Simulation summary

- Ba₂LaSnS₅ (Cmc2₁, orthorhombic): HSE06 with spin–orbit coupling intrinsic thermopower at room temperature with a scattering rate proportional to the density of states 4 μV K⁻¹, intrinsic thermopower at 600 K with a scattering rate proportional to the density of states 7 μV K⁻¹, intrinsic thermopower at 900 K with a scattering rate proportional to the density of states 10 μV K⁻¹
- RuSi₂ (Cmce, orthorhombic): HSE06 with spin–orbit coupling intrinsic thermopower at 600 K with a scattering rate proportional to the density of states 932 μV K⁻¹, intrinsic thermopower at 900 K with a scattering rate proportional to the density of states 617 μV K⁻¹
- SrMgBiF (P4/nmm, tetragonal): HSE06 with spin–orbit coupling intrinsic thermopower at 600 K with a scattering rate proportional to the density of states -403 μV K⁻¹, intrinsic thermopower at 900 K with a scattering rate proportional to the density of states -245 μV K⁻¹
- SrYAgTe₂S (Cmcm, orthorhombic): HSE06 with spin–orbit coupling intrinsic thermopower at 900 K with a scattering rate proportional to the density of states -259 μV K⁻¹
- chalcopyrite ZnGeSb₂: HSE06 with spin–orbit coupling intrinsic thermopower at room temperature with a scattering rate proportional to the density of states -348 μV K⁻¹, intrinsic thermopower at 600 K with a scattering rate proportional to the density of states -86 μV K⁻¹, intrinsic thermopower at 900 K with a scattering rate proportional to the density of states -12 μV K⁻¹
- Ga₂Se₅ (C2/m, monoclinic): HSE06 with spin–orbit coupling intrinsic thermopower at 900 K with a scattering rate proportional to the density of states -900 μV K⁻¹
- Cu₂CdO₄ (I4₁/a, tetragonal): r2SCAN with spin–orbit coupling (remark: The undoped crystal's own electrons and holes change the coefficient by 10 μV/K or more up to 10¹⁹ per cm³ at 600 K and up to 10²⁰ at 900 K, and the second set's often at heavier doping and lower temperature too. Those values, of which some even have their sign reversed, hang on the gap, and on giving electrons and holes the same relaxation time. r2SCAN usually makes a gap too narrow. HSE06 gives these bands a gap of 1.76 eV) intrinsic thermopower at room temperature with a scattering rate proportional to the density of states -459 μV K⁻¹, intrinsic thermopower at 600 K with a scattering rate proportional to the density of states -411 μV K⁻¹, intrinsic thermopower at 900 K with a scattering rate proportional to the density of states -341 μV K⁻¹
- ZnInAsTe (R3m): r2SCAN with spin–orbit coupling (remark: The undoped crystal's own electrons and holes change the coefficient by 10 μV/K or more up to 10¹⁸ per cm³ at 600 K and up to 10¹⁹ at 900 K, and the second set's often at heavier doping and lower temperature too. Those values hang on the gap, and on giving electrons and holes the same relaxation time. r2SCAN usually makes a gap too narrow. HSE06 gives these bands a gap of 0.81 eV) intrinsic thermopower at room temperature with a scattering rate proportional to the density of states -818 μV K⁻¹, intrinsic thermopower at 600 K with a scattering rate proportional to the density of states -396 μV K⁻¹, intrinsic thermopower at 900 K with a scattering rate proportional to the density of states -258 μV K⁻¹
- CaMgTe2 (R-3m): r2SCAN with spin–orbit coupling intrinsic thermopower at 900 K with a scattering rate proportional to the density of states 29 μV K⁻¹
- BaYCuSe₃ (Cmcm, orthorhombic): r2SCAN with spin–orbit coupling (remark: The undoped crystal's own electrons and holes change the coefficient by 10 μV/K or more up to 10¹⁸ per cm³ at 900 K, and the second set's often at heavier doping and lower temperature too. Those values hang on the gap, and on giving electrons and holes the same relaxation time. r2SCAN usually makes a gap too narrow. HSE06 gives these bands a gap of 1.68 eV) intrinsic thermopower at 600 K with a scattering rate proportional to the density of states -500 μV K⁻¹, intrinsic thermopower at 900 K with a scattering rate proportional to the density of states -480 μV K⁻¹
- Sr₃CrN₃ (P6₃/m, hexagonal): HSE06 with spin–orbit coupling intrinsic thermopower at room temperature with a scattering rate proportional to the density of states -8 μV K⁻¹, intrinsic thermopower at 600 K with a scattering rate proportional to the density of states -18 μV K⁻¹, intrinsic thermopower at 900 K with a scattering rate proportional to the density of states -20 μV K⁻¹
- tetragonal CsAuI3 perovskite (I4/mmm): HSE06 with spin–orbit coupling intrinsic thermopower at 600 K with a scattering rate proportional to the density of states -46 μV K⁻¹, intrinsic thermopower at 900 K with a scattering rate proportional to the density of states -81 μV K⁻¹